DFT results

We ran r²SCAN+rVV10 with HSE06 band edges on a bilayer with HfNCl on top of PtSe2 (remark: this method failed a lab check: barrier for holes) and found that its VBO (PtSe2 relative to HfNCl) is 1.630 eV. We ran DFT (PBEsol) on Ag2 Mg1 Se4 Sn1 (space group #121) ((110) plane strained biaxially by -1.5%) and found that its calculated bandgap energy is 0.0 eV.